Calculations on trigonal CaH2CdO2Cl2 [P3m1, No. 156] with HSE06 yield a unit cell volume of 127.1 Å³ and a number of atoms in the cell of 8.
With r2SCAN+rVV10, we obtain for GeBiSbS4 [R3m] a unit cell volume (hexagonal axes, Z = 3) of 502.7 Å³.
Calculations on 2H-Ag with PBE yield a unit cell volume of 35.71 Å³ and a number of atoms in the cell of 2.
With r2SCAN+D3(BJ)-ATM+SOC, we obtain for BaMg2Si2O7 [C2/c] a unit cell volume (96 atoms) of 1248 Å³ and a volume per atom of 13.00 Å³.